Calculated properties

1. TaTiW8 (P-1): BEEF-vdW cell volume V (Z = 1) 163.1 Å³